[r2SCAN+D4] BiTe3Y4 in R-3m: optical transmission window width above the lowest-energy plasmon = 0.00 eV, width of the energy window where the principal components of Re ε differ in sign = 0.00 eV, C* value in CIELAB colour space = 3, CIELAB L* = 57, a* = -2, CIE b* = -1
[r2SCAN meta-GGA] Li5ZnSi2 in I-42d: optical transmission window width above the lowest-energy plasmon = 0.55 eV, width of the energy window where the principal components of Re ε differ in sign = 0.00 eV, C* value in CIELAB colour space = 21, CIELAB L* = 60, a* = -8, CIE b* = -19